formula, symmetry, theory, volume of the conventional unit cell [Å³], number of atoms in the cell
hexagonal Ba3Fe2PtO9, P6_3mc, r2SCAN+U, 396.3, 30